Simulation summary

crystal  space group  theory  net magnetic moment [μB per formula unit]
NaSb(PO4)2  C2/m  r2SCAN+rVV10  0.00